Calculated properties

r2SCAN gives potassium lithium aluminum hydride (K₂LiAlH₆) (space group No. 166) an αe of 1.53, an electron polaron binding energy of 163 meV, an electron polaron effective mass of 0.61 m_0, a hole Fröhlich coupling constant of 2.10, a hole polaron binding energy of 226 meV and a polaronic hole mass of 1.3 m_0.
r2SCAN+rVV10 and r2SCAN predicts that InAlSeS₂ (space group No. 36) has an αe of 0.791, an electron polaron binding energy of 28 meV, an electron polaron effective mass of 0.34 m_0, a hole Fröhlich coupling constant of 1.41, a hole polaron binding energy of 50 meV and a polaronic hole mass of 1.1 m_0.